{"compound": "ScGaInAlN4", "space_group": "P1", "system": "periodic 2/2 multilayer", "method": "DFT-r2SCAN", "reflectance at 589 nm [%]": 18.52, "refractive index at 589 nm": 2.511, "extinction coefficient at 589 nm": 0.000, "refractive index at 193 nm": 2.379, "extinction coefficient at 193 nm": 1.663}
{"compound": "Co5PtAl6", "space_group": "Cmmm", "method": "DFT-PBEsol", "reflectance at 589 nm [%]": 45.42, "refractive index at 589 nm": 2.637, "extinction coefficient at 589 nm": 2.469, "refractive index at 193 nm": 2.262, "extinction coefficient at 193 nm": 2.321}
{"compound": "Ag2HgSnS2Se2", "space_group": "Amm2", "method": "B3PW91", "reflectance at 589 nm [%]": 24.52, "refractive index at 589 nm": 2.890, "refractive index at 193 nm": 2.179, "extinction coefficient at 193 nm": 1.349}
{"compound": "TaW5Mo4", "space_group": "P4/mmm", "system": "+3% biaxial strain in the (001) plane", "method": "DFT-r2SCAN", "reflectance at 589 nm [%]": 57.55, "refractive index at 589 nm": 3.810, "refractive index at 193 nm": 1.097}
{"compound": "epsilon1-copper germanide", "method": "BEEF-vdW", "reflectance at 589 nm [%]": 56.12, "refractive index at 589 nm": 3.221, "extinction coefficient at 589 nm": 3.397, "refractive index at 193 nm": 1.361, "extinction coefficient at 193 nm": 2.084}
{"compound": "indium (In)", "space_group": "I4/mmm", "system": "+3% uniaxial deformation along [001], cell otherwise fixed", "method": "AM05", "reflectance at 589 nm [%]": 88.15, "refractive index at 589 nm": 1.099, "extinction coefficient at 589 nm": 5.719, "refractive index at 193 nm": 0.129, "extinction coefficient at 193 nm": 1.720, "experiment": "unstrained In (I4/mmm): refractive index = 1.02 (at 500 nm)"}
{"compound": "ZrNbPt2Pd4", "space_group": "P4/mmm", "method": "DFT-r2SCAN", "reflectance at 589 nm [%]": 61.66, "refractive index at 589 nm": 5.292, "extinction coefficient at 589 nm": 3.952, "refractive index at 193 nm": 1.038, "extinction coefficient at 193 nm": 2.087}
{"compound": "Ca3Sc2O7", "space_group": "I4/mmm", "method": "DFT-r2SCAN", "reflectance at 589 nm [%]": 1.270, "refractive index at 589 nm": 1.048, "extinction coefficient at 589 nm": 0.227, "refractive index at 193 nm": 2.624, "extinction coefficient at 193 nm": 0.806}
{"compound": "Nb3MoC2N2", "space_group": "P3m1", "method": "SCAN", "reflectance at 589 nm [%]": 46.76, "refractive index at 589 nm": 4.176, "extinction coefficient at 589 nm": 2.141, "refractive index at 193 nm": 2.195, "extinction coefficient at 193 nm": 2.298}
{"compound": "RuIrCo", "space_group": "Pmm2", "method": "DFT-r2SCAN", "reflectance at 589 nm [%]": 74.74, "refractive index at 589 nm": 3.199, "refractive index at 193 nm": 0.872}
{"compound": "AgInOS", "space_group": "P2_1/c", "system": "lattice parameters set to AgGaOS values", "method": "DFT-HSE06", "reflectance at 589 nm [%]": 23.25, "refractive index at 589 nm": 2.822, "extinction coefficient at 589 nm": 0.315, "refractive index at 193 nm": 2.046, "extinction coefficient at 193 nm": 1.687}
{"compound": "NbRu2Ni3Al4", "space_group": "P4mm", "method": "DFT-r2SCAN", "reflectance at 589 nm [%]": 47.53, "refractive index at 589 nm": 3.037, "extinction coefficient at 589 nm": 2.618, "refractive index at 193 nm": 1.697, "extinction coefficient at 193 nm": 2.252}
{"compound": "Zn2CuGaSe4", "space_group": "Amm2", "method": "DFT-PBEsol", "reflectance at 589 nm [%]": 27.57, "refractive index at 589 nm": 3.083, "extinction coefficient at 589 nm": 0.596, "refractive index at 193 nm": 1.806, "extinction coefficient at 193 nm": 2.411}